Simulation summary

r²SCAN predicts that ScHf4N5 (space group I4/m) has a daylight through a 10 nm film of 71 %, a width of hyperbolic range of 0.00 eV and a mean interband ε2 from 800 to 2500 nm of 12.

r²SCAN gives Sr$_3$InGaSi$_2$ (space group #44) a daylight through a 10 nm film of 28 %, a width of hyperbolic range of 0.44 eV and a mean interband ε2 from 800 to 2500 nm of 8.9.

r²SCAN gives Ag$_5$Pb$_2$O$_6$ (space group #162) a daylight through a 10 nm film of 60 %, a width of hyperbolic range of 0.19 eV and a mean interband ε2 from 800 to 2500 nm of 0.60.

r²SCAN predicts that Sr$_2$PtAg (space group #38) has a daylight through a 10 nm film of 40 %, a width of hyperbolic range of 0.00 eV and a mean interband ε2 from 800 to 2500 nm of 11.

r²SCAN predicts that NbO2 (space group P2/c) has a daylight through a 10 nm film of 64 %, a width of hyperbolic range of 0.00 eV and a mean interband ε2 from 800 to 2500 nm of 22.

r²SCAN predicts that K$_2$Ag (space group #191) has a daylight through a 10 nm film of 53 %, a width of hyperbolic range of 0.14 eV and a mean interband ε2 from 800 to 2500 nm of 9.2.

r²SCAN+rVV10 predicts that CsRb2Te2 (space group Cmcm) has a daylight through a 10 nm film of 92 %, a width of hyperbolic range of 1.11 eV and a mean interband ε2 from 800 to 2500 nm of 0.00.

r²SCAN gives SrCaY2S4 (space group #10) a daylight through a 10 nm film of 89 %, a width of hyperbolic range of 0.00 eV and a mean interband ε2 from 800 to 2500 nm of 3.3.